Task: estimate the r2SCAN+rVV10 result for ErSeI (Pmmn) (at 600 K).
Answer: a-axis lattice thermal conductivity 1.8 W m-1 K-1, κph ∥ b 1.5 W m-1 K-1 and LTC along the c-axis 0.28 W m-1 K-1

Q: What does r2SCAN+rVV10 give for CaMgPBr (R-3m)?
A: The effective hole mass parallel to the ab plane is 0.95 m₀.

Task: estimate the r2SCAN result for Lu2FeC4 (Ibam).
Answer: N_5d(EF) of Lu in states/(eV·Lu atom) 0.022, N_4f(EF) of Lu in states/(eV·Lu atom) 0.00, N_3d(EF) of Fe in states/(eV·Fe atom) 0.038 and N_2p(EF) of C in states/(eV·C atom) 0.009

Q: What does r2SCAN give for CaAgSn (P-6m2)?
A: The daylight transmission at 10 nm thickness is 18 %, the spectral width of the indefinite-permittivity range is 0.93 eV and the mean imaginary dielectric constant ε₂ due to interband transitions at wavelengths of 800 to 2500 nm is 4.8.

Task: estimate the r2SCAN+rVV10 result for Ra2NH (P-3m1).
Answer: modulus of rigidity 18.5 GPa, Young's modulus E 46.5 GPa, ν 0.26, density 7.86 g/cm^3, K 31.2 GPa and universal elastic anisotropy (AU) 0.65

Q: What does r2SCAN give for SrAl2C2 (P-3m1) (at 300 K)?
A: The frequency below which phonons contribute 50% of κL is 94 1/cm and the frequency below which phonons contribute 90% of κL is 304 1/cm.

Q: What does r2SCAN give for Mg3HgTe4 (P-43m) (remark: doubtful: two programs disagree under PBEsol)?
A: The coefficient of linear expansion at room temperature averaged over the three principal axes is 5.761 10⁻⁶/K.

Q: What does r2SCAN give for ScV5Ru6 (Cmmm)?
A: The N_3d(EF) of Sc in states/(eV·Sc atom) is 0.16, the N_3d(EF) of V in states/(eV·V atom) is 0.94 and the N_4d(EF) of Ru in states/(eV·Ru atom) is 0.36.